Computed values

Al0.375Ga0.625As0.3125P0.375Sb0.3125/Hg0.125Mg0.875S heterostructure grown on Ge(110) by HSE06 with spin–orbit coupling (remark: this method failed a lab check: barrier for electrons) → CBO (second layer − the first layer) -0.257 eV
CuMnBr6 (P-1) by r2SCAN+U+rVV10 → minimum copper–bromine bond distance d_min 2.36 Å, minimum manganese–bromine bond distance d_min 2.44 Å
V2AuSn intermetallic (I4/mmm) by r2SCAN → worst-axis ρ0λ 21.0 ×10⁻¹⁶ Ω m²
barium aluminum oxide (BaAl4O7) (Pnma), Al 2p3/2 core level by HSE06 → BE relative to the VBM 70.46 eV
Ia-3 Sc2O3(100) on F-43m GaN(100) by r2SCAN+rVV10 → work of interfacial separation 2.89 J/m^2, shortest interfacial contact distance 1.81 Å, interfacial dipole shift -0.989 eV
CsVH2Br8 (P-1) by r2SCAN+rVV10 → hole effective mass at 16° from [110] 1.3 m₀, hole effective mass at 24 degrees from the direction perpendicular to the bc plane 2.7 m₀, mh at 11° to [001] 5.8 m₀
Ta3Mo4Cr intermetallic (P4/mmm), (110) face, 8.9 Å thick film by HSE06 → work function Φ 4.7 eV
cerium gallium aluminum silicide (Ce2GaAl4Si) (Amm2) by SevenNet-l3i5 (machine-learned potential) (remark: doubtful: it relaxed to a cell whose proportions differ from the given one's by over 8%) → formation enthalpy -0.5 eV/atom
Sc4TeSe5 (C2), +1.2% uniaxial deformation along [100] by HSE06 → calculated VBM–CBM gap 1.7 eV
potassium barium niobium arsenide (K5BaNbAs4) (Cc) by r2SCAN+rVV10 → mean K Bader volume 23.9 Å^3, mean Ba Bader volume 30.7 Å^3, mean Nb Bader volume 17.4 Å^3, mean As Bader volume 48.4 Å^3
P-3m1 CaO2H2(0001) on R-3m BaNiF6(11-20) by r2SCAN+rVV10 with HSE06 band edges → VBO (film − the substrate) 2.65 eV, CBO (film − the substrate) 4.81 eV
iron palladium antimonide (FePd3Sb8) (R-3) by r2SCAN → density ρ 8.15 g/cm³